Computed values

A nitrogen interstitial in 2H-molybdenum(IV) sulfide was studied in r2SCAN+rVV10 with HSE06 band edges, where its ε(0/−) − Ev equals 0.66 eV and its Ec − ε(0/−) equals 0.81 eV.

Within r2SCAN, BeCN2 (Pnma) is found to have a ΔHf of -0.59 eV atom⁻¹.